Q: What does DFT-HSE06 give for a F_{S} center in KCuS (Pnma, no. 62)?
A: The (1+/0) donor level above the valence band is 1.70 eV, the (1+/0) donor level below the conduction band is 1.25 eV, the (0/1-) acceptor level above the valence band is 1.85 eV and the (0/1-) acceptor level below the conduction band is 1.10 eV.

Q: What does r²SCAN with HSE06 band edges give for K on Ba's site in Ba3HfF10 (Cmcm) (site 4c at 0 0.11 0.25) (remark: further charges may be stable)?
A: The (0/1-) acceptor level above the valence band is 2.57 eV and the (0/1-) acceptor level below the conduction band is 6.38 eV.

Task: estimate the DFT-HSE06 result for Al on Mg's site in Mg5CdO6 (C2/m) (site 2a at 0 0 0).
Answer: (1+/0) donor level above the valence band 4.53 eV and (1+/0) donor level below the conduction band 0.03 eV

Q: What does DD-RSH-CAM give for an As_{O} center in ordered Hf₀.₅Zr₀.₅O₂ (P2₁, no. 4) (Wyckoff position 2a (0.43, 0.14, 0.37)) (remark: further charges may be stable)?
A: The (3+/1+) transition level above the valence band is 3.23 eV, the (3+/1+) transition level below the conduction band is 3.51 eV, the (1+/1-) transition level above the valence band is 3.91 eV and the (1+/1-) transition level below the conduction band is 2.82 eV.

Task: estimate the r²SCAN with HSE06 band edges result for an Al_{Mg} center in double perovskite Ba₂MgWO₆ (Fm3̄m, no. 225) (remark: further charges may be stable).
Answer: (1+/0) donor level above the valence band 3.78 eV and (1+/0) donor level below the conduction band 0.54 eV

Q: What does PBE0 give for the B_{N}-Mg_{B} complex in h-BN (P6₃/mmc, no. 194)?
A: The (2+/1+) double donor level above the valence band is 2.46 eV, the (1+/0) donor level above the valence band is 3.01 eV and the (0/1-) acceptor level above the valence band is 3.30 eV.

Q: What does DFT-HSE06 give for the In_{Hf}-Mg_{Hf} complex in m-HfO₂?
A: The (1-/3-) transition level above the valence band is 1.75 eV and the (1-/3-) transition level below the conduction band is 3.94 eV.

Q: What does r²SCAN with HSE06 band edges give for a Hᵢ center in Na₂Li(NH₂)₃ (P4₂/m, no. 84)?
A: The (1+/1-) transition level above the valence band is 3.21 eV and the (1+/1-) transition level below the conduction band is 0.78 eV.